DFT results

[r2SCAN] RaPbTeO6 (P312): Ra-site Vzz = -23.7 ×10²¹ V/m², asymmetry parameter of the electric field gradient at Ra = 0.00, Pb-site Vzz = 14.2 ×10²¹ V/m², asymmetry parameter of the electric field gradient at Pb = 0.00, Te-site Vzz = 1.47 ×10²¹ V/m², asymmetry parameter of the electric field gradient at Te = 0.00
[r2SCAN] Y2CoRh (P4/mmm): Y-site Vzz = -2.93 ×10²¹ V/m², asymmetry parameter of the electric field gradient at Y = 0.69, Co-site Vzz = -0.14 ×10²¹ V/m², asymmetry parameter of the electric field gradient at Co = 0.00, size of the Co NMR quadrupolar coupling CQ = 1.42 MHz, highest ν_NQR(Co) = 0.304 MHz
[r2SCAN] monoclinic C₃Sc₄Si₃W₂ (C2/c, No. 15): W-site Vzz = 4.29 ×10²¹ V/m², asymmetry parameter of the electric field gradient at W = 0.30
[r2SCAN] tetragonal BiPdTi (I4/mmm, No. 139): Ti-site Vzz = -3.54 ×10²¹ V/m², asymmetry parameter of the electric field gradient at Ti = 0.17, size of the Ti NMR quadrupolar coupling CQ = 21.1 MHz, highest ν_NQR(Ti) = 4.51 MHz, Pd-site Vzz = 1.01 ×10²¹ V/m², asymmetry parameter of the electric field gradient at Pd = 0.00